First-principles data

We ran r²SCAN on Al<sub>2</sub>Pd<sub>2</sub>Ca [I4/mmm] and found that its calculated band gap is 0.0 eV.

When BiPd<sub>2</sub> [I4/mmm] is calculated with r²SCAN, the density of states at the Fermi energy including spin-orbit interaction is 0.41 per eV per atom.

We ran r²SCAN on AuNiTaTi [P4mm] and found that its plasma frequency ω<sub>p</sub> is 4.30 eV, its RMS Fermi velocity is 4.80 ×10⁵ m/s, its resistivity–mean free path product (ρλ) is 13.0 ×10⁻¹⁶ Ω m², its min. plasma freq. is 3.23 eV, its ω<sub>p</sub>,max is 4.75 eV and its ρ<sub>0λ</sub> along the best axis is 10.7 ×10⁻¹⁶ Ω m².

When the (332) ordered In<sub>1.5</sub>Ga<sub>0.5</sub>O<sub>3</sub> surface [Ia-3] (top layer O (out of In<sub>2</sub>O<sub>2</sub>), then a half-occupied layer of In<sub>2</sub>O<sub>2</sub>, In<sub>4</sub>O<sub>6</sub> (out of In<sub>4</sub>O<sub>8</sub>) and O, from the bulk band edges) is calculated with HSE, the surface electron affinity (EA) is 4.7 eV.

When Zn2Hg2SeTe3 [P3m1] is calculated with Stillinger-Weber (force field), the bulk modulus B is 49 GPa.

When a film of TiAl<sub>3</sub>(112) on rhombohedral CuAlO<sub>2</sub>(11-20) is calculated with r2SCAN+rVV10, the minimum atom–atom distance between film and substrate is 1.91 Å and the interface dipole potential is 0.57 eV.

We ran r2SCAN+rVV10 on I4/mmm ZrH2(101) on I-42d CuPN2(100) and found that its minimum atom–atom distance between film and substrate is 1.61 Å.

We ran r²SCAN on ErTiSi [P4/nmm] and found that its cell volume per atom is 20 Å³/atom.